DFT results

Compound  Symmetry  Case  Functional  Calculated band-gap energy [eV]  measured
Tl2YInBr6  No. 146  -  HSE06  3.37  -
HfZr3SSe7  P3m1  -  LDA  0.00  -
InScAl2N4  I-4m2  on the lattice of YScAl2N4  HSE06  2.79  -
AgNiIn2  P-6m2  -  PBEsol+DMFT  0.00  -
BaSrZrSnO6  No. 216  -  r²SCAN  5.04  -
TlInCr2O8  C2/m  -  HSE06  3.41  -
MnScN2  C2/m  -  HSE06  1.57  -
RhTaO4  No. 109  -  HSE06  2.74  -
EuHf(SO4)3  R3c  -  r²SCAN  0.44  -
ramsdellite-type titania  -  -  r²SCAN  2.95  TiO2 (phase not stated): band gap = 3.2 eV
Ge3Al5  No. 65  -  LDA  0.00  -
TlOsO4  No. 88  -  r²SCAN  0.00  -
Ag2NpO4  No. 12  -  HSE06  2.53  -
scandium sesquitelluride(0 1 0) surface  No. 12  6.1 Å thick film  PBEsol  0.49  -
TaMo2TcS8  Cmcm  -  HSE06+D3  0.97  -
CaPdAl2  No. 62  -  r²SCAN  0.00  -